With DFT (r2SCAN), we obtain for Na2SiBrI5 [I4mm] a conventional cell volume of 732.4 Å³ and a number of formula units Z of 2. With r²SCANh, we obtain for MgCd2WO6 [#146] a conventional cell volume (hexagonal axes) of 364.2 Å³ and a number of formula units Z of 3. With PET-OMat-S (machine-learned potential), we obtain for In4AlPSb4 [R3m] a conventional cell volume (hexagonal axes, 30 atoms) of 994.8 Å³. Calculations on Cu3Co3Te2O12 [#148] with r²SCAN+U yield a conventional cell volume (hexagonal axes) of 1322 Å³ and a number of atoms in the cell of 120. With DFT-PBEsol, we obtain for Cu3SnS5 [#160] a conventional cell volume (hexagonal axes) of 495.7 Å³ and a number of formula units Z of 3. Calculations on La2Co2Ga [Immm] with DFT (r2SCAN) yield a conventional cell volume (10 atoms) of 211.8 Å³ and a volume per atom of 21.18 Å³. With DFT (r2SCAN), we obtain for Au2GeSiS4 [#42] a conventional cell volume of 671.2 Å³, a number of atoms in the cell of 32 and a volume per atom of 20.98 Å³. Calculations on Co2Pt2PdMn2Ni [#12] with DFT (r2SCAN) yield a conventional cell volume (Z = 2) of 217.1 Å³ and a volume per atom of 13.57 Å³. With DFT (r2SCAN), we obtain for RbFeTi2O6 [#63] a conventional cell volume of 555.2 Å³ and a number of formula units Z of 4. Calculations on VW2Se4S2 [#156] with r²SCAN+rVV10 yield a conventional cell volume of 182.4 Å³ and a number of formula units Z of 1. Calculations on Mn6C2O [P42/mnm] with MACE-MPA-0 (machine-learned potential) yield a conventional cell volume (18 atoms) of 253.2 Å³. With DFT-PBEsol, we obtain for Tl2Ga2SeTe2S [#6] a conventional cell volume of 431.8 Å³ and a number of formula units Z of 2. Calculations on YCuIn3 [#107] with DFT (r2SCAN) yield a conventional cell volume of 226.1 Å³, a number of formula units Z of 2 and a volume per atom of 22.61 Å³. With DFT (r2SCAN), we obtain for Ni13OsZn6Ga4 [#1] a conventional cell volume (Z = 1) of 279.8 Å³ and a volume per atom of 11.66 Å³. Calculations on K3NpPu3S8 [#166] with r²SCAN+rVV10 yield a conventional cell volume (hexagonal axes) of 1274 Å³ and a number of formula units Z of 3. With DFT (r2SCAN), we obtain for diiron arsenide [#129] a conventional cell volume (6 atoms) of 83.88 Å³.